- wurtz-stannite AgCd2GaS4: r2SCAN meta-GGA (remark: signs depend on the cell's orientation) r33^ion 1.59 pm/V, r23^ion -0.88 pm/V, r13^ion -0.87 pm/V, r42^ion -0.74 pm/V, r51^ion -0.73 pm/V